First-principles data

PbSnO3 (Cmcm); PBEsol; frequency of the lowest Γ-point optical mode (negative values denote imaginary frequencies): 47.82 cm⁻¹